Simulation summary

According to DFT-r2SCAN, BaSr3Sn2Te6 (Cm) has a m_e* of 0.27 m₀.